We ran r2SCAN meta-GGA on TbCsTe4 (space group No. 125) and found that its unit-cell volume (Z = 2) is 454.1 Å³.

We ran r²SCAN+rVV10 on Eu3Fe5O12 (space group Ia-3d) and found that its unit-cell volume is 1923 Å³, its number of atoms in the cell is 160 and its volume per atom is 12.02 Å³.

We ran DFT (PBEsol) on CuRhSc2 (space group No. 225) and found that its unit-cell volume is 262.2 Å³, its number of atoms in the cell is 16 and its volume per atom is 16.38 Å³.

When ordered Ga0.8Al0.2Sb (space group No. 160) is calculated with r2SCAN meta-GGA, the unit-cell volume (hexagonal axes) is 868.9 Å³, the number of atoms in the cell is 30 and the volume per atom is 28.96 Å³.

We ran r2SCAN meta-GGA on bcc gold and found that its unit-cell volume is 35.13 Å³ and its number of atoms in the cell is 2.

When ordered MgSiP0.5Sb1.5 (space group No. 5) is calculated with PBEsol+D3(BJ), the unit-cell volume is 428.4 Å³ and the number of atoms in the cell is 16.

When Ga2SnGeS6 (space group Fdd2) is calculated with r²SCAN+D4, the unit-cell volume is 3798 Å³ and the number of formula units Z is 16.

When BaSrTi2O6 (space group P4/mmm) is calculated with DFT (PBE), the unit-cell volume (10 atoms) is 126.8 Å³ and the volume per atom is 12.68 Å³.

We ran SevenNet-l3i5 (machine-learned potential) on orthorhombic barium plumbate and found that its unit-cell volume (20 atoms) is 330.6 Å³.

When CuLaO3 (space group No. 221) is calculated with r2SCAN meta-GGA, the unit-cell volume (5 atoms) is 56.65 Å³.

We ran SevenNet-0+D3(BJ) (machine-learned potential) on Rb6TeSe5 (space group No. 157) (remark: doubtful: it relaxed to a cell whose proportions differ from the given one's by over 8%) and found that its unit-cell volume is 461.5 Å³ and its number of formula units Z is 1.

We ran r²SCAN+rVV10 on 2H-tungsten telluride (space group No. 194) and found that its unit-cell volume (Z = 2) is 155.0 Å³ and its volume per atom is 25.83 Å³.

When TiTaNb4 (space group C2/m) is calculated with r2SCAN meta-GGA, the unit-cell volume (Z = 2) is 214.1 Å³.

We ran r²SCAN+rVV10 on CsSbCl3 (space group No. 221) and found that its unit-cell volume (Z = 1) is 164.7 Å³.

When C6H16Cl2N2O3 (space group P21) is calculated with r²SCAN+rVV10, the unit-cell volume (58 atoms) is 560.3 Å³.

When BiTi4Hf4AsSb2 (space group No. 38) is calculated with PET-OMAD-S (machine-learned potential), the unit-cell volume is 462.2 Å³, the number of atoms in the cell is 24 and the volume per atom is 19.26 Å³.

We ran PET-OMat-S (machine-learned potential) on SnSi5 (space group No. 44) and found that its unit-cell volume (12 atoms) is 270.6 Å³.

We ran DFT (PBE) on NiFeO2 (space group No. 123) and found that its unit-cell volume (Z = 1) is 39.09 Å³.

When YInN2 (space group R-3m) is calculated with DFT (PBEsol), the unit-cell volume (hexagonal axes, 12 atoms) is 162.7 Å³ and the volume per atom is 13.56 Å³.

We ran SevenNet-l3i5 (machine-learned potential) on Al3NiRu (space group No. 107) and found that its unit-cell volume (Z = 2) is 133.7 Å³.

When normal spinel zinc orthostannate is calculated with rigid-ion Morse (force field), the unit-cell volume is 629.4 Å³ and the number of atoms in the cell is 56.

When Cd4Nd4Ba4HF (space group No. 82) is calculated with r²SCAN+rVV10, the unit-cell volume (Z = 2) is 899.6 Å³ and the volume per atom is 32.13 Å³.

We ran r2SCAN meta-GGA on elpasolite (dipotassium sodium hexafluoroaluminate) and found that its unit-cell volume (40 atoms) is 528.3 Å³ and its volume per atom is 13.21 Å³.

We ran DFT (PBEsol) on Zr3TiHfN5 (space group No. 44) and found that its unit-cell volume is 225.2 Å³ and its number of formula units Z is 2.

We ran r2SCAN meta-GGA on Ag2Pd5Si3 (space group No. 2) and found that its unit-cell volume (Z = 8) is 1190 Å³.

We ran r2SCAN meta-GGA on Fe6GeTe6S2 (space group No. 21) and found that its unit-cell volume is 782.7 Å³ and its number of formula units Z is 2.

We ran r²SCAN+rVV10 on Sn4NiCo (space group No. 123) and found that its unit-cell volume is 115.9 Å³ and its number of atoms in the cell is 6.

We ran DFT-LDA on GaZnHgP2 (space group No. 10) and found that its unit-cell volume is 89.13 Å³ and its number of atoms in the cell is 5.

When TaV2NbSi4 (space group Pmmm) is calculated with DFT (PBEsol), the unit-cell volume (8 atoms) is 112.7 Å³ and the volume per atom is 14.08 Å³.

When tungsten trisulphide (space group No. 63) is calculated with r2SCAN meta-GGA, the unit-cell volume (16 atoms) is 602.8 Å³ and the volume per atom is 37.67 Å³.

We ran DFT (PBEsol) on Ti2GeSi3 (space group No. 20) and found that its unit-cell volume is 341.0 Å³ and its number of formula units Z is 4.

When ScNaO2 (space group No. 122) is calculated with r2SCAN meta-GGA, the unit-cell volume is 242.4 Å³ and the number of atoms in the cell is 16.